DFT results

Compound, Symmetry, System, Method, Remark, Result, lab value
TlErSe2, R-3m, -, r²SCAN+rVV10, -, isochoric heat capacity (50 K) 52.8 J/(mol K); isochoric heat capacity (100 K) 81.6 J/(mol K); isochoric heat capacity (200 K) 94.4 J/(mol K); isochoric heat capacity (298 K) 97.2 J/(mol K); isochoric heat capacity (600 K) 99.2 J/(mol K); isochoric heat capacity (1000 K) 99.6 J/(mol K), -
barium tetragermanate-type BaO9Si4, "P321, No. 150", -, r2SCAN, -, vibrational entropy (50 K) 11 J/(mol K); vibrational entropy (100 K) 43 J/(mol K); vibrational entropy (200 K) 119 J/(mol K); vibrational entropy (298 K) 193 J/(mol K); vibrational entropy (600 K) 375 J/(mol K); vibrational entropy (1000 K) 536 J/(mol K), -
BaCaSe4Sr2, "P2/m, No. 10", -, r²SCAN+rVV10, -, vibrational entropy (50 K) 42.4 J/(mol K); vibrational entropy (100 K) 128.0 J/(mol K); vibrational entropy (200 K) 248.0 J/(mol K); vibrational entropy (298 K) 324.0 J/(mol K); vibrational entropy (600 K) 461.6 J/(mol K); vibrational entropy (1000 K) 563.2 J/(mol K), -
GaRh2Zn, "P4/mmm, No. 123", -, r2SCAN, -, energy above hull 12 meV/atom; cohesive energy 4.46 eV/atom; states at Fermi level 0.27 per eV per atom; unenhanced Sommerfeld coefficient 2.56 mJ/(mol K²); density 10.6 g/cm³, -
La3Sb, "Pm-3m, No. 221", -, r²SCAN+rVV10, -, energy above hull 73 meV/atom; cohesive energy 4.62 eV/atom; states at Fermi level 1.11 per eV per atom; unenhanced Sommerfeld coefficient 10.48 mJ/(mol K²); density 7.28 g/cm³; formation energy with spin-orbit coupling -0.743 eV/atom, -
Nb6CP2, P21/c, -, r2SCAN, -, energy above hull 80 meV/atom; cohesive energy 6.62 eV/atom; states at Fermi level 0.52 per eV per atom; unenhanced Sommerfeld coefficient 11.07 mJ/(mol K²); density 7.57 g/cm³, -
Mg6InSn, P4/mmm, -, r2SCAN, -, energy above hull 30 meV/atom; cohesive energy 2.11 eV/atom; states at Fermi level 0.37 per eV per atom; unenhanced Sommerfeld coefficient 7.04 mJ/(mol K²); density 3.55 g/cm³; formation energy with spin-orbit coupling -0.124 eV/atom, -
CoRu4Sc5, "P4/mmm, No. 123", -, r2SCAN, -, energy above hull 7 meV/atom; cohesive energy 5.52 eV/atom; states at Fermi level 0.62 per eV per atom; unenhanced Sommerfeld coefficient 14.5 mJ/(mol K²); density 7.08 g/cm³, -
Ni9Al2Si, P4/mmm, -, r2SCAN, -, energy above hull 2 meV/atom; cohesive energy 4.90 eV/atom; states at Fermi level 0.62 per eV per atom; unenhanced Sommerfeld coefficient 17.5 mJ/(mol K²); density 7.84 g/cm³, -
GdGe2Ir, "Immm, No. 71", -, r2SCAN, -, energy above hull 0.0 meV/atom; cohesive energy 5.57 eV/atom; states at Fermi level 0.30 per eV per atom; unenhanced Sommerfeld coefficient 2.84 mJ/(mol K²); density 10.71 g/cm³; formation energy with spin-orbit coupling -0.844 eV/atom, -
CuSnF6, C2/c, -, r2SCAN, -, isochoric heat capacity (50 K) 34.4 J/(mol K); isochoric heat capacity (100 K) 84.0 J/(mol K); isochoric heat capacity (200 K) 140.8 J/(mol K); isochoric heat capacity (298 K) 166.4 J/(mol K); isochoric heat capacity (600 K) 189.6 J/(mol K); isochoric heat capacity (1000 K) 196.0 J/(mol K), -
GaNiTa, "F-43m, No. 216", -, r2SCAN, -, vibrational entropy (50 K) 5.4 J/(mol K); vibrational entropy (100 K) 24.0 J/(mol K); vibrational entropy (200 K) 60.9 J/(mol K); vibrational entropy (298 K) 87.3 J/(mol K); vibrational entropy (600 K) 137.4 J/(mol K); vibrational entropy (1000 K) 175.2 J/(mol K), -
Mg4O9V2, "P-3c1, No. 165", -, r2SCAN, -, vibrational entropy (50 K) 8 J/(mol K); vibrational entropy (100 K) 38 J/(mol K); vibrational entropy (200 K) 134 J/(mol K); vibrational entropy (298 K) 228 J/(mol K); vibrational entropy (600 K) 447 J/(mol K); vibrational entropy (1000 K) 627 J/(mol K), -
In2Mo15Se19, "R-3c, No. 167", -, r2SCAN, -, energy above hull 23 meV/atom; cohesive energy 4.40 eV/atom; states at Fermi level 0.51 per eV per atom; unenhanced Sommerfeld coefficient 43.6 mJ/(mol K²); density 6.49 g/cm³, "density 6.59 g/cm³ (rhombohedral, directly measured density)"
TaRuRhGa, I-4m2, -, r2SCAN, -, energy above hull 55 meV/atom; cohesive energy 6.26 eV/atom; states at Fermi level 0.26 per eV per atom; unenhanced Sommerfeld coefficient 2.44 mJ/(mol K²); density 12.86 g/cm³; formation energy with spin-orbit coupling -0.633 eV/atom, -
GeO5Y2, "C2/c, No. 15", -, r2SCAN, -, vibrational entropy (50 K) 10.4 J/(mol K); vibrational entropy (100 K) 40.8 J/(mol K); vibrational entropy (200 K) 106.4 J/(mol K); vibrational entropy (298 K) 161.6 J/(mol K); vibrational entropy (600 K) 280.8 J/(mol K); vibrational entropy (1000 K) 377.6 J/(mol K), -
CuLa2S4, "P21/c, No. 14", -, r2SCAN, -, isochoric heat capacity (50 K) 53.9 J/(mol K); isochoric heat capacity (100 K) 106.4 J/(mol K); isochoric heat capacity (200 K) 149.1 J/(mol K); isochoric heat capacity (298 K) 161.7 J/(mol K); isochoric heat capacity (600 K) 171.5 J/(mol K); isochoric heat capacity (1000 K) 173.6 J/(mol K), -
amorphous Fe68B16Si16, -, -, r2SCAN, a learned potential made the glass, vibrational entropy at 300 K 2.90 k_B per atom; zero-point energy 50.3 meV/atom, -
CaVPt2Sn, I-4m2, -, PBEsol+DMFT, -, electronic heat capacity coefficient γ 15.010 mJ/(mol K²), -
C4H4CoN2O6V2, "C2/c, No. 15", -, r²SCAN+rVV10, -, isochoric heat capacity (50 K) 40 J/(mol K); isochoric heat capacity (100 K) 103 J/(mol K); isochoric heat capacity (200 K) 190 J/(mol K); isochoric heat capacity (298 K) 249 J/(mol K); isochoric heat capacity (600 K) 353 J/(mol K); isochoric heat capacity (1000 K) 408 J/(mol K), -
MoFe11C4, P1, -, r2SCAN, -, energy above hull 199 meV/atom; cohesive energy 5.28 eV/atom; states at Fermi level 0.54 per eV per atom; unenhanced Sommerfeld coefficient 20.3 mJ/(mol K²); density 7.84 g/cm³, -
Pd4PtAu, P4/mmm, -, r2SCAN, -, energy above hull 18 meV/atom; cohesive energy 4.29 eV/atom; states at Fermi level 1.10 per eV per atom; unenhanced Sommerfeld coefficient 15.60 mJ/(mol K²); density 14.68 g/cm³; formation energy with spin-orbit coupling -0.043 eV/atom, -
PbRu4Sc5, "P4/mmm, No. 123", -, r2SCAN, -, energy above hull 0.0 meV/atom; cohesive energy 5.40 eV/atom; states at Fermi level 0.41 per eV per atom; unenhanced Sommerfeld coefficient 9.8 mJ/(mol K²); density 7.78 g/cm³; formation energy with spin-orbit coupling -0.582 eV/atom, -
Bi4Mg3Sr2, "Cmce, No. 64", -, r²SCAN+rVV10, -, energy above hull 63 meV/atom; cohesive energy 2.85 eV/atom; states at Fermi level 0.26 per eV per atom; unenhanced Sommerfeld coefficient 5.49 mJ/(mol K²); density 6.81 g/cm³; formation energy with spin-orbit coupling -0.670 eV/atom, -
O7S2Sr2, "Cm, No. 8", -, r2SCAN, -, isochoric heat capacity (50 K) 47 J/(mol K); isochoric heat capacity (100 K) 103 J/(mol K); isochoric heat capacity (200 K) 158 J/(mol K); isochoric heat capacity (298 K) 191 J/(mol K); isochoric heat capacity (600 K) 241 J/(mol K); isochoric heat capacity (1000 K) 261 J/(mol K), -
AuNiZr, "I4mm, No. 107", -, r2SCAN, -, energy above hull 39 meV/atom; cohesive energy 5.11 eV/atom; states at Fermi level 0.39 per eV per atom; unenhanced Sommerfeld coefficient 2.73 mJ/(mol K²); density 11.6 g/cm³; formation energy with spin-orbit coupling -0.545 eV/atom, -
AuS2V, "R-3m, No. 166", under 15 GPa, PBEsol+DMFT, -, electronic heat capacity coefficient γ 4.964 mJ/(mol K²), -
CrNi9Sc2, "P4/mmm, No. 123", under uniaxial strain of +1% in the [001] direction, PBEsol+DMFT, -, electronic heat capacity coefficient γ 50.90 mJ/(mol K²), -
Ti2O(PO4)2·2H2O, P-1, -, "r²SCAN+rVV10, harmonic", -, ratio of the lowest phonon gap's upper edge to its lower (1 if there is no gap) by r2SCAN 1.01; zero-point energy by r2SCAN 136.6 meV per atom; vibrational entropy at 298 K by r2SCAN 262 J/(mol K), -
AgBaGe2Mg, "I-4m2, No. 119", -, r2SCAN, -, energy above hull 0.0 meV/atom; cohesive energy 3.35 eV/atom; states at Fermi level 0.26 per eV per atom; unenhanced Sommerfeld coefficient 3.05 mJ/(mol K²); density 5.83 g/cm³, -
CaIrMnSi2, "I-4m2, No. 119", -, r2SCAN, -, energy above hull 0.0 meV/atom; cohesive energy 5.12 eV/atom; states at Fermi level 0.28 per eV per atom; unenhanced Sommerfeld coefficient 3.25 mJ/(mol K²); density 6.90 g/cm³; formation energy with spin-orbit coupling -0.759 eV/atom, -
3R-CNb2S2, -, -, r²SCAN+rVV10, -, energy above hull 36 meV/atom; cohesive energy 6.53 eV/atom; states at Fermi level 0.31 per eV per atom; unenhanced Sommerfeld coefficient 3.65 mJ/(mol K²); density 5.44 g/cm³, -